According to PET-OMAD-S (machine-learned potential), orthorhombic Sn2HfGeO8 (Cmm2) has a lowest optical phonon at the zone centre (negative if imaginary) of 85.21 cm⁻¹, a mean linear thermal expansion coefficient at 300 K of 4.180 10⁻⁶/K, a mean Grüneisen parameter at 300 K of 0.923, a heat capacity at constant pressure at 300 K of 226.7 J/(mol K) and an entropy at 298.15 K of 219.1 J/(mol K).
At the r2SCAN meta-GGA level, hexagonal GaBaAsO (P63mc) shows a vibrational entropy (50 K) of 16.4 J/(mol K), a vibrational entropy (100 K) of 46.8 J/(mol K), a vibrational entropy (200 K) of 95.6 J/(mol K), a vibrational entropy (298 K) of 130.4 J/(mol K), a vibrational entropy (600 K) of 196.0 J/(mol K) and a vibrational entropy (1000 K) of 246.4 J/(mol K).
At the r2SCAN meta-GGA level, Ba3In4Sn4 (Immm) shows an energy above hull of 70 meV/atom, a cohesive energy of 3.16 eV/atom, a states at Fermi level of 0.34 per eV per atom, an unenhanced Sommerfeld coefficient of 8.9 mJ/(mol K²), a density of 6.18 g/cm³ and a formation energy with spin-orbit coupling of -0.544 eV/atom.
At the r2SCAN meta-GGA level, VW6Cr (Cmmm) shows an energy above hull of 76 meV/atom, a cohesive energy of 6.97 eV/atom, a states at Fermi level of 0.43 per eV per atom, an unenhanced Sommerfeld coefficient of 8.16 mJ/(mol K²), a density of 16.62 g/cm³ and a formation energy with spin-orbit coupling of 0.026 eV/atom.
According to r2SCAN meta-GGA, orthorhombic HgPtPu (Cmcm) has an energy above hull of 0.0 meV/atom, a cohesive energy of 3.92 eV/atom, a states at Fermi level of 0.64 per eV per atom, an unenhanced Sommerfeld coefficient of 4.53 mJ/(mol K²), a density of 15.35 g/cm³ and a formation energy with spin-orbit coupling of -0.778 eV/atom.
According to r2SCAN meta-GGA, orthorhombic AlRu4Ti3 (Pmmm) has an energy above hull of 15 meV/atom, a cohesive energy of 6.20 eV/atom, a states at Fermi level of 0.29 per eV per atom, an unenhanced Sommerfeld coefficient of 5.52 mJ/(mol K²) and a density of 8.45 g/cm³.
At the r2SCAN meta-GGA level, trigonal Sn2ScSr3O9 (P-3m1) shows an energy above hull of 61 meV/atom, a cohesive energy of 5.42 eV/atom, a states at Fermi level of 0.33 per eV per atom, an unenhanced Sommerfeld coefficient of 11.7 mJ/(mol K²), a density of 5.63 g/cm³ and a formation energy with spin-orbit coupling of -2.651 eV/atom.
According to r2SCAN, harmonic, monoclinic NiY4S3 (P2/c) has a vibrational entropy at 298 K by r2SCAN of 252.0 J/(mol K), a highest phonon at Γ without the LO shift by r2SCAN of 286 cm⁻¹, a most imaginary phonon (negative, or 0 if there is none) by r2SCAN of 0 cm⁻¹, a lowest optical phonon at Γ (negative if imaginary) by r2SCAN of 74 cm⁻¹, a mean phonon frequency by r2SCAN of 180 cm⁻¹ and a zero-point energy by r2SCAN of 33.5 meV per atom.
At the PBEsol+DMFT level, monoclinic CoCdLi2N2 (Cm) shows an electronic heat capacity coefficient γ of 11.502 mJ/(mol K²).
According to r2SCAN+U, quasi-harmonic to first order, at constant pressure, with the electrons' part, if any, CaCrO3 (Pnma) has a heat capacity at constant pressure at 300 K by r2SCAN+U of 98.0 J/(mol K).
According to r2SCAN meta-GGA, HfTiN2 (P4/mmm) has a vibrational entropy (50 K) of 4.0 J/(mol K), a vibrational entropy (100 K) of 18.8 J/(mol K), a vibrational entropy (200 K) of 51.6 J/(mol K), a vibrational entropy (298 K) of 79.6 J/(mol K), a vibrational entropy (600 K) of 140.0 J/(mol K) and a vibrational entropy (1000 K) of 188.8 J/(mol K).
At the r2SCAN meta-GGA level, La2MgGa6 (P-3m1) shows an energy above hull of 41 meV/atom, a cohesive energy of 3.54 eV/atom, a states at Fermi level of 0.30 per eV per atom, an unenhanced Sommerfeld coefficient of 6.30 mJ/(mol K²) and a density of 6.28 g/cm³.